Simulation summary

Formula  Space group  Theory  Result
tetragonal Li2NaPS4  I-42m  r2SCAN  field gradient Vzz (Na) 0.45 ×10²¹ V/m²; field gradient's asymmetry (Na) 0.00; quadrupole coupling size (Na) 1.13 MHz; highest NQR line (Na) 0.567 MHz; field gradient Vzz (Li) 0.124 ×10²¹ V/m²; field gradient's asymmetry (Li) 0.00
monoclinic PbNa4Si2Te6  C2  r2SCAN+rVV10  field gradient Vzz (Pb) 0.74 ×10²¹ V/m²; field gradient's asymmetry (Pb) 0.57; field gradient Vzz (Si) -2.70 ×10²¹ V/m²; field gradient's asymmetry (Si) 0.07